[r²SCAN] CaZrV2O8 (space group I-4m2): square of the largest thickness-shear coupling factor k = 0.1 %, max. e31,f (clamped film) = 0.12 C/m2, largest piezoelectric energy harvesting (PEH) figure of merit = 0.08 GPa
[r²SCAN+rVV10 and r²SCAN] ordered CdTe₀.₇₅Se₀.₂₅ (space group R3m, no. 160): square of the largest thickness-shear coupling factor k = 0.7 %, max. e31,f (clamped film) = 0.13 C/m2, largest piezoelectric energy harvesting (PEH) figure of merit = 0.2 GPa
[r²SCAN] CuAu-ordered Ga₀.₅Al₀.₅N: square of the largest thickness-shear coupling factor k = 1.4 %, max. e31,f (clamped film) = 0.46 C/m2, largest piezoelectric energy harvesting (PEH) figure of merit = 2.6 GPa
[r²SCAN+rVV10 and r²SCAN] MgGa2SnAs4 (space group I-42m): square of the largest thickness-shear coupling factor k = 0.1 %, max. e31,f (clamped film) = 0.11 C/m2, largest piezoelectric energy harvesting (PEH) figure of merit = 0.1 GPa
[r²SCAN] Hf2Ni2AlBi (space group I-42d): square of the largest thickness-shear coupling factor k = 0.0 %, max. e31,f (clamped film) = 0.08 C/m2, largest piezoelectric energy harvesting (PEH) figure of merit = 0.03 GPa
[r²SCAN] In3AlN4 (space group Cm): square of the largest thickness-shear coupling factor k = 6.4 %, max. e31,f (clamped film) = 0.93 C/m2, largest piezoelectric energy harvesting (PEH) figure of merit = 7.7 GPa